When a (10-10)-oriented surface of AlB2-type B2Yb (a half layer of Yb termination above B) is calculated with r²SCAN, the local moment on the ytterbium atoms nearest the surface is 0.21 μB.